Calculated properties

We ran GGA-PBEsol on Ti<sub>2</sub>NbAl<sub>2</sub> (space group Amm2) and found that its unit-cell volume is 162.3 Å³ and its number of formula units Z is 2.

We ran PBE+D3(BJ) on SbB3N4 (space group Imm2) and found that its volume of the conventional unit cell is 209.0 Å³, its number of formula units Z is 2 and its volume per atom is 13.06 Å³.

When SrAgBiSe<sub>3</sub> (space group P2<sub>1</sub>/m) is calculated with r²SCAN+D3(BJ), the unit cell volume is 322.6 Å³ and the number of formula units Z is 2.

When InGaAlSb<sub>3</sub> (space group P3m1) is calculated with SCAN, the cell volume V (6 atoms) is 185.3 Å³.

We ran r²SCAN+rVV10 on HgGe<sub>2</sub>Bi<sub>2</sub> (space group Pm) and found that its conventional cell volume is 2330 Å³ and its number of atoms in the cell is 80.

We ran r²SCAN on La<sub>2</sub>GdSi<sub>2</sub> (space group P4/mbm) and found that its conventional cell volume is 272.2 Å³ and its number of atoms in the cell is 10.

When InSnS<sub>3</sub> (space group P-31m) is calculated with HSE06+D3(BJ), the unit cell volume (10 atoms) is 233.4 Å³ and the volume per atom is 23.34 Å³.

We ran rVV10 on H<sub>2</sub>GaCl<sub>5</sub> (space group P1) and found that its unit cell volume (Z = 1) is 180.2 Å³.

We ran PET-OMat-S (machine-learned potential) on CdMg (space group P-6m2) and found that its unit cell volume (2 atoms) is 43.99 Å³ and its volume per atom is 22.00 Å³.

When La<sub>3</sub>InTe<sub>6</sub> (space group P2<sub>1</sub>2<sub>1</sub>2) is calculated with r²SCAN, the cell volume is 1359 Å³ and the number of formula units Z is 4.

We ran r²SCAN on TaSbO<sub>4</sub> (space group P-1) and found that its volume of the conventional unit cell (Z = 4) is 332.6 Å³ and its volume per atom is 13.86 Å³.

We ran SevenNet-l3i5 (machine-learned potential) on PbGe4 (space group I-4m2) and found that its unit cell volume (Z = 4) is 546.5 Å³.

When Mn<sub>2</sub>AlIn (space group P4/mmm) is calculated with SevenNet-0 (machine-learned potential), the cell volume V (4 atoms) is 62.74 Å³.

We ran GGA-PBEsol on LaPtPdIn<sub>2</sub> (space group P4/nmm) and found that its cell volume V is 220.1 Å³ and its number of formula units Z is 2.

We ran vdW-DF-cx on Ga<sub>2</sub>AlN<sub>3</sub> (space group I-4m2) and found that its unit-cell volume is 135.5 Å³ and its number of formula units Z is 2.

We ran GGA-PBEsol on Pd4Ni (space group C2/m) and found that its cell volume is 138.7 Å³ and its number of atoms in the cell is 10.

When CaLa<sub>4</sub>Al<sub>5</sub> (space group P4/mmm) is calculated with r²SCAN, the volume of the conventional unit cell (Z = 1) is 272.8 Å³.

We ran GGA-PBEsol on GeTi<sub>3</sub>O<sub>8</sub> (space group P3) and found that its unit cell volume is 277.8 Å³, its number of atoms in the cell is 12 and its volume per atom is 23.15 Å³.

We ran SevenNet-l3i5 (machine-learned potential) on strontium copper tungstate (Sr<sub>2</sub>CuWO<sub>6</sub>) (space group C2/m) and found that its volume of the unit cell is 264.7 Å³ and its number of atoms in the cell is 20.

When simple cubic tin is calculated with GGA-PBEsol, the volume of the unit cell is 27.98 Å³ and the number of atoms in the cell is 1.

When Ag5SnSb (space group P4/mmm) is calculated with HSE, the unit-cell volume is 147.8 Å³ and the number of formula units Z is 1.

When Sc<sub>5</sub>Ge<sub>4</sub> (space group Cmce) is calculated with r²SCAN, the conventional cell volume (Z = 4) is 719.3 Å³.

We ran PET-OMat-S (machine-learned potential) on AuIn<sub>2</sub>Sb<sub>2</sub> (space group C2/c) and found that its cell volume V is 515.9 Å³ and its number of atoms in the cell is 20.

We ran PET-MAD-S 1.6 (machine-learned potential) on InB<sub>3</sub>As<sub>2</sub>Sb<sub>2</sub> (space group R3m) and found that its unit cell volume (hexagonal axes, 24 atoms) is 459.9 Å³.

We ran SevenNet-0 (machine-learned potential) on InH<sub>2</sub>F (space group P4/mmm) and found that its unit cell volume is 61.85 Å³ and its number of formula units Z is 1.

We ran SevenNet-0 (machine-learned potential) on ScGaMgO<sub>4</sub> (space group R3m) and found that its cell volume (hexagonal axes) is 243.4 Å³ and its number of atoms in the cell is 21.

We ran LDA on BaZn2AsSb (space group P4/nmm) and found that its unit-cell volume is 227.0 Å³ and its number of formula units Z is 2.

We ran SevenNet-0 (machine-learned potential) on CsCu<sub>2</sub>I<sub>3</sub> (space group Cmcm) (remark: doubtful: it relaxed to a cell whose proportions differ from the given one's by over 8%) and found that its cell volume V (24 atoms) is 935.8 Å³.

We ran SevenNet-0+D3(BJ) (machine-learned potential) on InGa7Se7S (space group P3m1) and found that its unit cell volume is 400.2 Å³, its number of formula units Z is 1 and its volume per atom is 25.01 Å³.

When TaCo<sub>3</sub> (space group I4/mmm) is calculated with r²SCAN, the volume of the unit cell (Z = 2) is 96.89 Å³ and the volume per atom is 12.11 Å³.

We ran GGA-PBEsol on Au3AgIn5 (space group I-4m2) and found that its unit cell volume (Z = 2) is 407.3 Å³.

We ran GGA-PBEsol on ZrV<sub>2</sub>NbN<sub>4</sub> (space group P4/mmm) (remark: not the ground state) and found that its unit-cell volume is 79.87 Å³, its number of atoms in the cell is 8 and its volume per atom is 9.984 Å³.